CHGNet 0.3.0 (machine-learned potential) run on cubic Ti2MgO4 (space group Fd-3m) finished: cell volume = 619.2 Å³, number of formula units Z = 8
PET-MAD-S 1.6 (machine-learned potential) run on trigonal Sn2SiGe3 (space group P3m1) finished: cell volume = 159.0 Å³, number of formula units Z = 1
r2SCAN meta-GGA run on tetragonal AlGaAg2Te4 (space group I-4) finished: volume of the unit cell = 491.4 Å³, number of formula units Z = 2
r2SCAN+rVV10 run on Ag3SF (space group P-1) finished: conventional cell volume (40 atoms) = 653.2 Å³
r2SCAN+rVV10 run on CuInXeBr4 (space group P3) finished: volume of the conventional unit cell (42 atoms) = 1307 Å³
DFT-LDA run on tetragonal GaPdRh2 (space group I4/mmm) finished: volume of the conventional unit cell (8 atoms) = 108.6 Å³
DFT-LDA run on orthorhombic Al4RhW3 (space group Cmmm) finished: volume of the unit cell (16 atoms) = 230.4 Å³
r2SCANh run on monoclinic Mo8GaZn22CuN32 (space group Cm) finished: volume of the unit cell (128 atoms) = 1541 Å³
DFT-LDA run on tetragonal MoGeO4 (space group I-4m2) finished: cell volume (Z = 2) = 137.4 Å³
PET-OMat-S (machine-learned potential) run on monoclinic Al2NiCo (space group P2_1) finished: unit-cell volume = 97.52 Å³, number of formula units Z = 2
HSE12s+SOC run on trigonal Ag2Rh3Sb (space group P-3m1) finished: volume of the unit cell (Z = 1) = 93.46 Å³
r2SCAN meta-GGA run on rhombohedral Al2Cd3Ag12Mg3 (space group R3) finished: unit cell volume (hexagonal axes) = 1078 Å³, number of formula units Z = 3, volume per atom = 17.96 Å³
HSE06+D3 run on Bi10Te3 (space group R-3m) finished: unit cell volume (hexagonal axes) = 1286 Å³, number of formula units Z = 3
r2SCAN meta-GGA run on orthorhombic Al2ScN3 (space group Cmc2_1) finished: cell volume V (24 atoms) = 275.6 Å³
r2SCAN+rVV10 run on orthorhombic bismuth tungsten oxide (space group Fmm2) finished: volume of the unit cell (Z = 4) = 490.0 Å³
r2SCAN meta-GGA run on tetragonal Al2Zn2HgNb2Si2 (space group I4/mmm) finished: cell volume (18 atoms) = 293.0 Å³